formula	space group	case	theory	remark	600 K Seebeck coefficient when doped to 1e+18 carriers per cubic centimeter [μV/K]	600 K Seebeck coefficient when doped to 1e+19 carriers per cubic centimeter [μV/K]	600 K Seebeck coefficient when doped to 1e+20 carriers per cubic centimeter [μV/K]	600 K Seebeck coefficient when doped to 1e+21 carriers per cubic centimeter [μV/K]
IrSbS4	C2/m	electron carriers	r2SCAN + SOC	The undoped crystal's own electrons and holes change the coefficient by 10 μV/K or more up to 10¹⁸ per cm³ at 900 K, and the second set's often at heavier doping and lower temperature too. Those values hang on the gap, and on giving electrons and holes the same relaxation time. r2SCAN usually makes a gap too narrow. HSE06 gives these bands a gap of 1.78 eV	-680	-483	-297	-143